r²SCAN+U gives Mn3Rb6Cl14 [P3, No. 143] a G of 4 GPa and a Young's modulus of 10 GPa.
r2SCAN gives Ir2Mn2Ca3O12 [P1, No. 1] a G of 88 GPa and a Young's modulus of 225 GPa.
r2SCAN predicts that Tl4Ba [C2/m, No. 12] has a G of 11.0 GPa, a Young's modulus of 29.6 GPa, a Poisson's ratio σ of 0.34, a density of 9.81 g/cc, a bulk modulus of 31.4 GPa and a universal anisotropy index A^U of 0.60.
r2SCAN predicts that IrTa2B2 [P4/mbm, No. 127] has a G of 171 GPa, a Young's modulus of 435 GPa, a Poisson's ratio σ of 0.27, a density of 16 g/cc, a bulk modulus of 313 GPa and a universal anisotropy index A^U of 0.46.
r2SCAN predicts that SnC6P2H18Cl4 [P21/c] has a G of 4 GPa and a Young's modulus of 9 GPa.
r2SCAN predicts that In2AuMg [Cmcm, No. 63] has a G of 20.5 GPa, a Young's modulus of 56.1 GPa, a Poisson's ratio σ of 0.37, a density of 8.55 g/cc, a bulk modulus of 69.7 GPa and a universal anisotropy index A^U of 2.2.
r2SCAN gives BaIr4Ge4 [I4/m] a G of 31 GPa and a Young's modulus of 86 GPa.
r2SCAN predicts that Zn5PtCa2 [Cmcm, No. 63] has a G of 21.4 GPa, a Young's modulus of 58.1 GPa, a Poisson's ratio σ of 0.36, a density of 6.53 g/cc, a bulk modulus of 66.8 GPa and a universal anisotropy index A^U of 1.7.
r2SCAN gives Ni2GeSi [P21/c] a G of 76 GPa and a Young's modulus of 198 GPa.
r2SCAN gives Y2Ag2In [P4/mbm] a G of 28.3 GPa, a Young's modulus of 75.3 GPa, a Poisson's ratio σ of 0.33, a density of 7.09 g/cc, a bulk modulus of 72.9 GPa and a universal anisotropy index A^U of 0.83.
r2SCAN gives Ti2Mn [I4/mmm] a G of 39 GPa.
r²SCAN+rVV10 predicts that NiSrSb [P63/mmc, No. 194] has a G of 31.4 GPa, a Young's modulus of 80.9 GPa, a Poisson's ratio σ of 0.29, a density of 5.95 g/cc, a bulk modulus of 61.0 GPa and a universal anisotropy index A^U of 0.20.
r2SCAN predicts that Al12NiY4 [Im-3m, No. 229] has a G of 71.5 GPa, a Young's modulus of 169 GPa, a Poisson's ratio σ of 0.18, a density of 3.91 g/cc, a bulk modulus of 87.3 GPa and a universal anisotropy index A^U of 0.00.
r2SCAN predicts that chalcopyrite Ga0.5Al0.5N has a G of 122 GPa, a Young's modulus of 304 GPa, a Poisson's ratio σ of 0.25, a density of 4.75 g/cc, a bulk modulus of 203 GPa and a universal anisotropy index A^U of 1.1.
r²SCAN+rVV10 gives GeSi4H2Br [C2/m] a G of 15.7 GPa and a Young's modulus of 38.9 GPa.
r2SCAN gives Eu7Cl2F12 [P-6, No. 174] a G of 31.7 GPa, a Young's modulus of 83.0 GPa, a Poisson's ratio σ of 0.31, a density of 6.74 g/cc, a bulk modulus of 72.3 GPa and a universal anisotropy index A^U of 0.01.